DFT results

xenotime YPO4 [I41/amd] by r2SCAN, quasi-harmonic to first order -> (∂P/∂T)_V at 300 K (r2SCAN) 1.78 MPa/K